Calculated properties

compound & symmetry & functional & second-order elastic constant C$_{11}$ [GPa] & second-order elastic constant C$_{12}$ [GPa] & second-order elastic constant C$_{13}$ [GPa] & second-order elastic constant C$_{22}$ [GPa] & second-order elastic constant C$_{23}$ [GPa] & second-order elastic constant C$_{33}$ [GPa] \\
\hline
Ti$_{2}$VC$_{2}$ & C2/m, monoclinic & r2SCAN & 404 & 85.2 & 101 & 428 & 103 & 366 \\